Simulation summary

1. Pr2O3 in Ia-3, at 300 K: r2SCAN meta-GGA phononic part of the thermal conductivity 9.3 W m-1 K-1, k$_{L}$ (no isotope scattering) 9.3 W m-1 K-1, polycrystalline lattice thermal conductivity (100 nm grain size) 4.5 W m-1 K-1, lattice thermal diffusivity α$_{L}$ 4.7 mm²/s, C$_{V}$ 1.96 MJ/(m³ K), heat-capacity-weighted anharmonic phonon linewidth as a percentage of frequency 1.7
2. rubidium tetrafluoroaluminate in Pmmn, temp. 300 K: r2SCAN meta-GGA phononic part of the thermal conductivity 3.0 W m-1 K-1, k$_{L}$ (no isotope scattering) 3.0 W m-1 K-1, polycrystalline lattice thermal conductivity (100 nm grain size) 2.9 W m-1 K-1, lattice thermal diffusivity α$_{L}$ 1.2 mm²/s, C$_{V}$ 2.47 MJ/(m³ K), heat-capacity-weighted anharmonic phonon linewidth as a percentage of frequency 4.0
3. SrCaP2 in P-62m, at 600 K: r²SCAN+rVV10 phononic part of the thermal conductivity 2.8 W m-1 K-1, k$_{L}$ (no isotope scattering) 2.8 W m-1 K-1, polycrystalline lattice thermal conductivity (100 nm grain size) 2.1 W m-1 K-1, lattice thermal diffusivity α$_{L}$ 1.8 mm²/s, C$_{V}$ 1.56 MJ/(m³ K), heat-capacity-weighted anharmonic phonon linewidth as a percentage of frequency 3.5
4. BiScSe3 in P21/m, at 600 K: r²SCAN+rVV10 phononic part of the thermal conductivity 1.0 W m-1 K-1, k$_{L}$ (no isotope scattering) 1.0 W m-1 K-1, polycrystalline lattice thermal conductivity (100 nm grain size) 0.81 W m-1 K-1, lattice thermal diffusivity α$_{L}$ 0.68 mm²/s, C$_{V}$ 1.50 MJ/(m³ K), heat-capacity-weighted anharmonic phonon linewidth as a percentage of frequency 5.7
5. Al₂BiSb in No. 122, for T = 300 K: r²SCAN+rVV10 phononic part of the thermal conductivity 18 W m-1 K-1, k$_{L}$ (no isotope scattering) 18 W m-1 K-1, polycrystalline lattice thermal conductivity (100 nm grain size) 6.2 W m-1 K-1, lattice thermal diffusivity α$_{L}$ 15 mm²/s, C$_{V}$ 1.25 MJ/(m³ K), heat-capacity-weighted anharmonic phonon linewidth as a percentage of frequency 0.27
6. indium trichloride in C2/m, temp. 300 K: r²SCAN+rVV10 a-axis lattice thermal conductivity 3.2 W m-1 K-1, κ$_{L}$ along b 3.0 W m-1 K-1, c-axis lattice thermal conductivity 1.1 W m-1 K-1
7. NiGaV3Se8 in R3m, at 300 K: r2SCAN meta-GGA a-axis lattice thermal conductivity 3.2 W m-1 K-1, κ$_{L}$ along b 3.2 W m-1 K-1, c-axis lattice thermal conductivity 1.7 W m-1 K-1
8. U$_{3}$CuO$_{10}$ in P-1, temp. 600 K: r2SCAN meta-GGA a-axis lattice thermal conductivity 2.2 W m-1 K-1, κ$_{L}$ along b 2.0 W m-1 K-1, c-axis lattice thermal conductivity 2.4 W m-1 K-1
9. Ta2O5 in C2/m, at 600 K: r2SCAN meta-GGA a-axis lattice thermal conductivity 3.4 W m-1 K-1, κ$_{L}$ along b 4.5 W m-1 K-1, c-axis lattice thermal conductivity 8.6 W m-1 K-1
10. Cr$_{4}$GaAgS$_{8}$ in F-43m, temp. 300 K: r2SCAN meta-GGA phononic part of the thermal conductivity 9.4 W m-1 K-1, k$_{L}$ (no isotope scattering) 9.5 W m-1 K-1, polycrystalline lattice thermal conductivity (100 nm grain size) 3.9 W m-1 K-1, lattice thermal diffusivity α$_{L}$ 4.7 mm²/s, C$_{V}$ 1.99 MJ/(m³ K), heat-capacity-weighted anharmonic phonon linewidth as a percentage of frequency 0.76
11. Ga$_{2}$Ag$_{2}$TeS$_{3}$ in C2, temp. 300 K: r2SCAN meta-GGA phononic part of the thermal conductivity 0.64 W m-1 K-1, k$_{L}$ (no isotope scattering) 0.64 W m-1 K-1, polycrystalline lattice thermal conductivity (100 nm grain size) 0.55 W m-1 K-1, lattice thermal diffusivity α$_{L}$ 0.39 mm²/s, C$_{V}$ 1.63 MJ/(m³ K), heat-capacity-weighted anharmonic phonon linewidth as a percentage of frequency 4.4
12. tetragonal bismuth(III) oxyiodide in P4/nmm, temp. 300 K: r²SCAN+rVV10 phononic part of the thermal conductivity 2.7 W m-1 K-1, k$_{L}$ (no isotope scattering) 2.7 W m-1 K-1, polycrystalline lattice thermal conductivity (100 nm grain size) 2.1 W m-1 K-1, lattice thermal diffusivity α$_{L}$ 1.7 mm²/s, C$_{V}$ 1.55 MJ/(m³ K), heat-capacity-weighted anharmonic phonon linewidth as a percentage of frequency 4.1
13. Y2ScSbO7 in Imma, at 300 K: r2SCAN meta-GGA phononic part of the thermal conductivity 2.6 W m-1 K-1, k$_{L}$ (no isotope scattering) 2.6 W m-1 K-1, polycrystalline lattice thermal conductivity (100 nm grain size) 2.0 W m-1 K-1, lattice thermal diffusivity α$_{L}$ 1.0 mm²/s, C$_{V}$ 2.53 MJ/(m³ K), heat-capacity-weighted anharmonic phonon linewidth as a percentage of frequency 5.4
14. SrMgGe2O6 in C2/c, at 300 K: r2SCAN meta-GGA a-axis lattice thermal conductivity 5.4 W m-1 K-1, κ$_{L}$ along b 4.5 W m-1 K-1, c-axis lattice thermal conductivity 5.7 W m-1 K-1
15. Co4MnSe8 in F-43m, at 300 K: r2SCAN meta-GGA (remark: metallic, and in good metals electrons carry most of the heat; the lattice part leaves out scattering by electrons, so may be too high) phononic part of the thermal conductivity 8.4 W m-1 K-1, k$_{L}$ (no isotope scattering) 8.6 W m-1 K-1, polycrystalline lattice thermal conductivity (100 nm grain size) 4.2 W m-1 K-1, lattice thermal diffusivity α$_{L}$ 4.2 mm²/s, C$_{V}$ 1.99 MJ/(m³ K), heat-capacity-weighted anharmonic phonon linewidth as a percentage of frequency 0.68
16. BiInNi$_{2}$Hf$_{2}$ in I-42d, temp. 600 K: r2SCAN meta-GGA phononic part of the thermal conductivity 6.2 W m-1 K-1, k$_{L}$ (no isotope scattering) 6.2 W m-1 K-1, polycrystalline lattice thermal conductivity (100 nm grain size) 4.2 W m-1 K-1, lattice thermal diffusivity α$_{L}$ 2.9 mm²/s, C$_{V}$ 2.12 MJ/(m³ K), heat-capacity-weighted anharmonic phonon linewidth as a percentage of frequency 1.5
17. Sn$_{2}$PtFeNb$_{2}$ in I-42d, temp. 600 K: r2SCAN meta-GGA a-axis lattice thermal conductivity 4.8 W m-1 K-1, κ$_{L}$ along b 4.8 W m-1 K-1, c-axis lattice thermal conductivity 4.6 W m-1 K-1
18. Co4SnSe8 in F-43m, at 600 K: r2SCAN meta-GGA phononic part of the thermal conductivity 3.5 W m-1 K-1, k$_{L}$ (no isotope scattering) 3.6 W m-1 K-1, polycrystalline lattice thermal conductivity (100 nm grain size) 2.4 W m-1 K-1, lattice thermal diffusivity α$_{L}$ 1.8 mm²/s, C$_{V}$ 1.94 MJ/(m³ K), heat-capacity-weighted anharmonic phonon linewidth as a percentage of frequency 1.9
19. Ba3Pt2O9 in R-3c, at 600 K: r2SCAN meta-GGA (remark: metallic, and in good metals electrons carry most of the heat; the lattice part leaves out scattering by electrons, so may be too high) phononic part of the thermal conductivity 1.2 W m-1 K-1, k$_{L}$ (no isotope scattering) 1.2 W m-1 K-1, polycrystalline lattice thermal conductivity (100 nm grain size) 1.0 W m-1 K-1, lattice thermal diffusivity α$_{L}$ 0.43 mm²/s, C$_{V}$ 2.71 MJ/(m³ K), heat-capacity-weighted anharmonic phonon linewidth as a percentage of frequency 4.5
20. spinel Sc$_{2}$MgTe$_{4}$, temp. 300 K: r²SCAN+rVV10 phononic part of the thermal conductivity 3.9 W m-1 K-1, k$_{L}$ (no isotope scattering) 3.9 W m-1 K-1, polycrystalline lattice thermal conductivity (100 nm grain size) 2.1 W m-1 K-1, lattice thermal diffusivity α$_{L}$ 3.1 mm²/s, C$_{V}$ 1.26 MJ/(m³ K), heat-capacity-weighted anharmonic phonon linewidth as a percentage of frequency 1.4
21. La3YV4O16 in C222, at 300 K: r2SCAN meta-GGA a-axis lattice thermal conductivity 6.1 W m-1 K-1, κ$_{L}$ along b 4.9 W m-1 K-1, c-axis lattice thermal conductivity 4.9 W m-1 K-1
22. ZnNd$_{2}$BaS$_{5}$ in I4/mcm, temp. 300 K: r2SCAN meta-GGA phononic part of the thermal conductivity 1.4 W m-1 K-1, k$_{L}$ (no isotope scattering) 1.4 W m-1 K-1, polycrystalline lattice thermal conductivity (100 nm grain size) 1.1 W m-1 K-1, lattice thermal diffusivity α$_{L}$ 0.86 mm²/s, C$_{V}$ 1.64 MJ/(m³ K), heat-capacity-weighted anharmonic phonon linewidth as a percentage of frequency 3.7
23. BiMgO(PO4) in P21/c, at 300 K: r2SCAN meta-GGA phononic part of the thermal conductivity 2.7 W m-1 K-1, k$_{L}$ (no isotope scattering) 2.7 W m-1 K-1, polycrystalline lattice thermal conductivity (100 nm grain size) 1.9 W m-1 K-1, lattice thermal diffusivity α$_{L}$ 1.2 mm²/s, C$_{V}$ 2.29 MJ/(m³ K), heat-capacity-weighted anharmonic phonon linewidth as a percentage of frequency 2.7
24. Rb2NaVOF5 in I4mm, at 300 K: r²SCAN+U a-axis lattice thermal conductivity 2.0 W m-1 K-1, κ$_{L}$ along b 2.0 W m-1 K-1, c-axis lattice thermal conductivity 1.9 W m-1 K-1